Calculated properties

Task: estimate the r2SCAN+U result for Ba₂YbUO₆ [P1̄, #2].
Answer: formation energy per atom -3.51 eV per atom

Q: What does vdW-DF2 give for AgNi2IO6 [R3] (remark: not the ground state; doubtful: it includes the strain energy of another functional's geometry)?
A: The formation energy per atom is -0.55 eV per atom.

Task: estimate the r2SCAN+U result for CuRu₂O₆ [Immm, #71].
Answer: formation energy per atom -1.04 eV per atom

Task: estimate the r2SCAN result for Nd₂InN₃ [Pnma, #62].
Answer: formation energy per atom -1.03 eV per atom

Q: What does r2SCAN+rVV10 give for Ga₂SnI₆ [R3, #146]?
A: The formation energy per atom is -0.53 eV per atom.

Task: estimate the r2SCAN result for ZrTa₂C₃ [C2/m, #12].
Answer: formation energy per atom -0.83 eV per atom

Q: What does r2SCAN give for BiCuS₃ [Pnma, #62]?
A: The formation energy per atom is -0.22 eV per atom.

Q: What does PBEsol give for Zr₈SiC₃ [R3̄m, #166]?
A: The formation energy per atom is -0.55 eV per atom.